Computed values

[GGA-PBEsol] Na4YNbO6 (space group C2): unit cell volume (Z = 2) = 301.2 Å³, volume per atom = 12.55 Å³